When NdAuSb$_2$ (P4/nmm, #129) is calculated with r²SCAN, the cell volume V (8 atoms) is 205.1 Å³. When Cs$_2$Nb$_3$Sn$_5$I (P$\bar{6}$m2, #187) is calculated with PBEsol, the cell volume V is 391.5 Å³ and the number of formula units Z is 1. We ran r2SCAN+rVV10 on Cu$_3$Sn$_2$O$_5$ (P2$_1$/c, #14) and found that its cell volume V is 457.6 Å³ and its number of atoms in the cell is 40. We ran MACE-MPA-0 (machine-learned potential) on TaAl4 (I4/m) and found that its cell volume V is 155.4 Å³, its number of atoms in the cell is 10 and its volume per atom is 15.54 Å³. We ran PET-MAD-S 1.6 (machine-learned potential) on KLiHgF$_6$ (P312, #149) and found that its cell volume V (Z = 1) is 144.9 Å³. We ran r2SCANh on KRuO$_2$F (I4$_1$/a, #88) and found that its cell volume V is 566.8 Å³ and its number of atoms in the cell is 40. When zinc-blende BeSe is calculated with r²SCAN, the cell volume V (Z = 4) is 137.9 Å³. When Ti$_4$Sb$_3$ (I$\bar{4}$3d, #220) is calculated with r²SCAN, the cell volume V is 549.4 Å³ and the number of atoms in the cell is 28. When TlNbO$_3$ (C2/c, #15) is calculated with r²SCAN, the cell volume V is 1211 Å³, the number of formula units Z is 16 and the volume per atom is 15.14 Å³. We ran HSEsol on CsInSnCl$_6$ (Pna2$_1$, #33) and found that its cell volume V is 1248 Å³, its number of formula units Z is 4 and its volume per atom is 34.67 Å³. When tsumoite (BiTe) is calculated with GFN1-xTB (tight binding), the cell volume V (Z = 6) is 371.0 Å³. When Ta$_4$RhNi (I422, #97) is calculated with HSE06, the cell volume V (Z = 2) is 194.0 Å³. When Sc3MoN5 (C2/m) is calculated with r²SCAN, the cell volume V (Z = 4) is 442.4 Å³. We ran LDA on LaGa$_2$ (P6/mmm, #191) and found that its cell volume V is 67.69 Å³, its number of atoms in the cell is 3 and its volume per atom is 22.56 Å³. We ran PBEsol on ScRh$_2$Ga (Cmcm, #63) and found that its cell volume V (16 atoms) is 243.5 Å³. When AlIn2Ga5As8 (I-4m2) is calculated with PET-MAD-S 1.6 (machine-learned potential), the cell volume V (32 atoms) is 774.2 Å³. When LiTiO(AsO$_4$) (P2$_1$/c, #14) is calculated with r2SCAN+rVV10, the cell volume V is 375.4 Å³, the number of formula units Z is 4 and the volume per atom is 11.73 Å³. When MnZnCoGaN (Pmmm, #47) is calculated with PET-OMat-S (machine-learned potential), the cell volume V is 60.58 Å³ and the number of formula units Z is 1. When MoTcBr$_7$ (P1, #1) is calculated with r2SCAN+rVV10, the cell volume V is 558.2 Å³, the number of formula units Z is 2 and the volume per atom is 31.01 Å³. We ran r2SCAN+rVV10 on YInGa$_2$Br$_6$ (R3, #146) and found that its cell volume V (hexagonal axes, Z = 3) is 1036 Å³. When Al (P6/mmm, #191) is calculated with SCAN, the cell volume V is 50.64 Å³ and the number of atoms in the cell is 3. We ran PET-OMat-S (machine-learned potential) on L12 ZrAl$_3$ and found that its cell volume V (4 atoms) is 69.37 Å³. When CsLi$_2$I$_3$ (Cmcm, #63) is calculated with r2SCAN+rVV10, the cell volume V is 852.5 Å³ and the number of atoms in the cell is 24. We ran MACE-MPA-0 (machine-learned potential) on 4H-Ag and found that its cell volume V (4 atoms) is 72.10 Å³.